crystal & symmetry & method & remark & formation energy [eV/atom] & measured \\
\hline
monoclinic Sc$_4$Sb$_2$AsP & No. 10 & r²SCAN & - & -1.4 & - \\
monoclinic InPoI & No. 14 & r2SCAN+rVV10 & - & -0.5 & - \\
rhombohedral YSc$_2$Cu$_2$Ga$_2$ & No. 166 & r²SCAN & - & -0.5 & - \\
monoclinic MgCo$_3$O$_6$ & No. 5 & r2SCAN+U & - & -1.5 & - \\
Ga2SnTe & I-42d & revTPSS & - & -0.1 & - \\
Co2Mo5N8 & P2/m & r²SCAN & - & -0.4 & - \\
A15 trivanadium silicide & - & PET-OMATPES (a learned potential that was trained on r2SCAN), at its own relaxed structure and not DFT's & - & -0.5 & formation enthalpy -37 kcal/mol (A15, 298 K) \\
ThGeO4 & I41/amd & r²SCAN & - & -3.0 & - \\
monoclinic La$_5$Mg$_8$Si$_8$ & No. 12 & r²SCAN & - & -0.5 & - \\
orthorhombic RbAg$_3$I$_6$ & No. 65 & HSE & doubtful: it includes the strain energy of another functional's geometry & -0.5 & - \\
rhombohedral CsInO$_2$ & No. 166 & r²SCAN & - & -1.6 & - \\
cubic Co$_3$Ni$_{20}$B$_6$ & No. 225 & r²SCAN & - & -0.2 & - \\
rhombohedral PbGe$_3$ & No. 166 & MACE-MPA-0 (machine-learned potential) & - & 0.2 & - \\
orthorhombic Zr$_5$Pb$_2$Te & No. 63 & r2SCAN+rVV10 & - & -0.5 & - \\
rhombohedral Sc$_2$Zn$_{15}$In$_2$ & No. 166 & r²SCAN & - & -0.2 & - \\
cubic MnCoPtGa & No. 216 & r²SCAN & - & -0.5 & - \\